When Hf2Sn2SeS7 [P1] is calculated with MACE-MPA-0 (machine-learned potential), the cell volume V is 252.7 Å³, the number of atoms in the cell is 12 and the volume per atom is 21.06 Å³.
When PrCOB [No. 8] is calculated with PBE+D3, the unit cell volume is 462.2 Å³, the number of atoms in the cell is 36 and the volume per atom is 12.84 Å³.